{"compound": "LaRuGeN", "space_group": "P4/nmm", "method": "r2SCAN", "Re εr at 633 nm wavelength": 10, "absorptive part ε2 of the complex permittivity for 633 nm light": 10}